{"formula": "tetragonal CdSiAs2(110) with a tetragonal MgSiAs2(110) overlayer", "xc": "r2SCAN+rVV10", "remark": "not checked against measurements", "valence-band offset (MgSiAs2 minus CdSiAs2) [eV]": -0.36, "conduction-band offset (MgSiAs2 minus CdSiAs2) [eV]": -0.02}
{"formula": "tetragonal AlInP2(100) [zincblende (110)] with an orthorhombic SrHfO3(001) overlayer", "xc": "r2SCAN+rVV10 with HSE06 band edges", "valence-band offset (SrHfO3 minus AlInP2) [eV]": -3.14, "conduction-band offset (SrHfO3 minus AlInP2) [eV]": 0.417}
{"formula": "tetragonal PrSF(001) with a cubic ScF3(100) overlayer", "xc": "r2SCAN+rVV10 with HSE06 band edges", "remark": "4f levels left out", "valence-band offset (ScF3 minus PrSF) [eV]": -3.36, "conduction-band offset (ScF3 minus PrSF) [eV]": 3.36}
{"formula": "pyrochlore Gd2Ti2O7(100) with an α-CdP2(010) overlayer", "xc": "r2SCAN+rVV10 with HSE06 band edges", "remark": "4f levels left out", "valence-band offset (CdP2 minus Gd2Ti2O7) [eV]": 2.67, "conduction-band offset (CdP2 minus Gd2Ti2O7) [eV]": 0.30}
{"formula": "tetragonal Bi2O2Se(103) with a monoclinic MgGeO3(110) overlayer", "xc": "r2SCAN+rVV10 with HSE06 band edges", "valence-band offset (MgGeO3 minus Bi2O2Se) [eV]": -2.60, "conduction-band offset (MgGeO3 minus Bi2O2Se) [eV]": 1.03}
{"formula": "cubic AlP(110) with a tetragonal Cu2CdSnS4(001) overlayer, coincidence cell 2", "xc": "r2SCAN+rVV10 with HSE06 band edges", "valence-band offset (Cu2CdSnS4 minus AlP) [eV]": 0.691, "conduction-band offset (Cu2CdSnS4 minus AlP) [eV]": -0.504}
{"formula": "tetragonal AgGaSe2(110) with a tetragonal MgSiAs2(110) overlayer, coincidence cell 2", "xc": "r2SCAN+rVV10 with dielectric-dependent hybrid r2SCAN band edges", "remark": "this method missed its lab check", "valence-band offset (MgSiAs2 minus AgGaSe2) [eV]": 0.22, "conduction-band offset (MgSiAs2 minus AgGaSe2) [eV]": 0.59}
{"formula": "I-42d SiO2(101) on R-3 NiTiO3(0001)", "xc": "r2SCAN+rVV10 with HSE06 band edges", "valence-band offset (SiO2 minus NiTiO3) [eV]": -0.68, "conduction-band offset (SiO2 minus NiTiO3) [eV]": 2.98}
{"formula": "cubic GaN(110) with a chalcopyrite AgAlTe2(101) overlayer", "xc": "r2SCAN+rVV10 with HSE06 band edges", "valence-band offset (AgAlTe2 minus GaN) [eV]": 1.39, "conduction-band offset (AgAlTe2 minus GaN) [eV]": 0.351}
{"formula": "cubic GaN(100) with a hexagonal CdSe(10-10) overlayer", "xc": "r2SCAN+rVV10 with HSE06 band edges", "valence-band offset (CdSe minus GaN) [eV]": 0.52, "conduction-band offset (CdSe minus GaN) [eV]": -1.03}
{"formula": "X1-La2SiO5(10-1) with a rhombohedral KLaO2(0001) overlayer", "xc": "r2SCAN+rVV10 with HSE06 band edges", "valence-band offset (KLaO2 minus La2SiO5) [eV]": 3.88, "conduction-band offset (KLaO2 minus La2SiO5) [eV]": 2.77}
{"formula": "cubic SrO(100) with a tetragonal SrWO4(001) overlayer", "xc": "r2SCAN+rVV10 with HSE06 band edges", "valence-band offset (SrWO4 minus SrO) [eV]": -1.95, "conduction-band offset (SrWO4 minus SrO) [eV]": -0.771}
{"formula": "spinel Mg2GeO4(110) with a cubic BaZrO3(110) overlayer", "xc": "r2SCAN+rVV10 with HSE06 band edges", "valence-band offset (BaZrO3 minus Mg2GeO4) [eV]": 0.37, "conduction-band offset (BaZrO3 minus Mg2GeO4) [eV]": -0.20}
{"formula": "tetragonal Sr4As2O(001) with a cubic CaO(100) overlayer", "xc": "r2SCAN+rVV10 with HSE06 band edges", "valence-band offset (CaO minus Sr4As2O) [eV]": -2.63, "conduction-band offset (CaO minus Sr4As2O) [eV]": 0.936}
{"formula": "hexagonal GaN(11-20) with a cubic Ho2O3(100) overlayer", "xc": "r2SCAN+rVV10 with HSE06 band edges", "remark": "4f levels left out", "valence-band offset (Ho2O3 minus GaN) [eV]": -0.996, "conduction-band offset (Ho2O3 minus GaN) [eV]": 1.34}
{"formula": "orthorhombic BiVO4(010) with a cubic Si(110) overlayer", "xc": "r2SCAN+rVV10 with HSE06 band edges", "valence-band offset (Si minus BiVO4) [eV]": 2.55, "conduction-band offset (Si minus BiVO4) [eV]": 0.120}
{"formula": "R-3m NaRhO2(0001) on P63mc ZnO(10-10)", "xc": "r2SCAN+rVV10 with HSE06 band edges", "valence-band offset (NaRhO2 minus ZnO) [eV]": 1.49, "conduction-band offset (NaRhO2 minus ZnO) [eV]": 2.21}
{"formula": "trigonal ZrS2(0001) with a 4H SiC(0001)A overlayer", "xc": "r2SCAN+rVV10 with HSE06 band edges", "valence-band offset (SiC minus ZrS2) [eV]": -1.52, "conduction-band offset (SiC minus ZrS2) [eV]": -0.05}
{"formula": "F-43m BeTe(110) on P-4m2 Ga2AsP(100) [zincblende (110)]", "xc": "r2SCAN+rVV10 with dielectric-dependent hybrid r2SCAN band edges", "remark": "not checked against measurements", "valence-band offset (BeTe minus Ga2AsP) [eV]": -0.12, "conduction-band offset (BeTe minus Ga2AsP) [eV]": 0.76}
{"formula": "antifluorite Mg2Si(110) with a cubic CrN(100) overlayer", "xc": "r2SCAN+rVV10 with HSE06 band edges", "valence-band offset (CrN minus Mg2Si) [eV]": -0.525, "conduction-band offset (CrN minus Mg2Si) [eV]": 0.556}
{"formula": "cubic Li2AgSb(110) with a cubic CdTe(110) overlayer", "xc": "r2SCAN+rVV10 with HSE06 band edges", "valence-band offset (CdTe minus Li2AgSb) [eV]": -1.74, "conduction-band offset (CdTe minus Li2AgSb) [eV]": -1.12}
{"formula": "TiO2(110) (P4_2/mnm) with a cubic KCl(110) overlayer, coincidence cell 2", "xc": "r2SCAN+rVV10 with HSE06 band edges", "valence-band offset (KCl minus TiO2) [eV]": -0.925, "conduction-band offset (KCl minus TiO2) [eV]": 2.29}
{"formula": "cubic AlAs(110) with a monoclinic LaTaO4(100) overlayer", "xc": "r2SCAN+rVV10 with HSE06 band edges", "valence-band offset (LaTaO4 minus AlAs) [eV]": -3.78, "conduction-band offset (LaTaO4 minus AlAs) [eV]": -0.764}
{"formula": "cubic TiCoSb(110) with a monoclinic Gd3BiO3(100) overlayer", "xc": "r2SCAN+rVV10 with HSE06 band edges", "remark": "4f levels left out", "valence-band offset (Gd3BiO3 minus TiCoSb) [eV]": 0.96, "conduction-band offset (Gd3BiO3 minus TiCoSb) [eV]": 0.19}
{"formula": "tetragonal Cu2CdGeSe4(001) with a cubic BAs(110) overlayer", "xc": "r2SCAN+rVV10 with HSE06 band edges", "valence-band offset (BAs minus Cu2CdGeSe4) [eV]": -0.302, "conduction-band offset (BAs minus Cu2CdGeSe4) [eV]": 0.625}
{"formula": "orthorhombic PbBr2(100) with a cubic BAs(100) overlayer", "xc": "r2SCAN+rVV10 with HSE06 band edges", "valence-band offset (BAs minus PbBr2) [eV]": 2.07, "conduction-band offset (BAs minus PbBr2) [eV]": 0.311}
{"formula": "tetragonal AlInAs2(100) [zincblende (110)] with a cubic GaAs(110) overlayer", "xc": "r2SCAN+rVV10 with HSE06 band edges", "remark": "not checked against measurements", "valence-band offset (GaAs minus AlInAs2) [eV]": 0.18, "conduction-band offset (GaAs minus AlInAs2) [eV]": 0.09}
{"formula": "orthorhombic CaZrO3(010) with a tetragonal CdSnP2(100) overlayer", "xc": "r2SCAN+rVV10 with HSE06 band edges", "valence-band offset (CdSnP2 minus CaZrO3) [eV]": 2.79, "conduction-band offset (CdSnP2 minus CaZrO3) [eV]": -1.65}
{"formula": "Fm-3m PbTe(100) on F-43m BAs(110)", "xc": "r2SCAN+rVV10 with HSE06 band edges", "valence-band offset (PbTe minus BAs) [eV]": -0.324, "conduction-band offset (PbTe minus BAs) [eV]": -1.69}
{"formula": "R-3m KLaTe2(10-11) on F-43m InAs(110)", "xc": "r2SCAN+rVV10 with HSE06 band edges", "valence-band offset (KLaTe2 minus InAs) [eV]": -0.45, "conduction-band offset (KLaTe2 minus InAs) [eV]": 1.22}
{"formula": "monoclinic AlGa3N4(010) [wurtzite (11-20)] with an orthorhombic ZnGeN2(010) overlayer", "xc": "r2SCAN+rVV10 with HSE06 band edges", "valence-band offset (ZnGeN2 minus AlGa3N4) [eV]": 0.0118, "conduction-band offset (ZnGeN2 minus AlGa3N4) [eV]": -0.456}
{"formula": "rhombohedral MoS2(0001) with a wurtzite-derived Zn2PN3(100) overlayer", "xc": "r2SCAN+rVV10 with HSE06 band edges", "valence-band offset (Zn2PN3 minus MoS2) [eV]": -0.02, "conduction-band offset (Zn2PN3 minus MoS2) [eV]": 2.78}